{"compound": "hexagonal KZn(CO3)F", "space_group": "#188", "method": "DFT (r2SCAN)", "average phonon frequency of the K atoms [cm^-1]": 138, "average phonon frequency of the Zn atoms [cm^-1]": 181, "average phonon frequency of the C atoms [cm^-1]": 1016, "average phonon frequency of the O atoms [cm^-1]": 523, "average phonon frequency of the F atoms [cm^-1]": 214}
{"compound": "cubic RbCoF3", "space_group": "#221", "method": "r2SCAN+U", "average phonon frequency of the Rb atoms [cm^-1]": 103, "average phonon frequency of the Co atoms [cm^-1]": 218, "average phonon frequency of the F atoms [cm^-1]": 254}
{"compound": "monoclinic NiAu2GeO4", "space_group": "#10", "method": "r2SCAN+U", "average phonon frequency of the Ni atoms [cm^-1]": 241, "average phonon frequency of the Au atoms [cm^-1]": 105, "average phonon frequency of the Ge atoms [cm^-1]": 267, "average phonon frequency of the O atoms [cm^-1]": 485}
{"compound": "triclinic LiPbP3O9", "space_group": "#2", "method": "DFT (r2SCAN)", "average phonon frequency of the Li atoms [cm^-1]": 332, "average phonon frequency of the Pb atoms [cm^-1]": 72, "average phonon frequency of the P atoms [cm^-1]": 632, "average phonon frequency of the O atoms [cm^-1]": 514}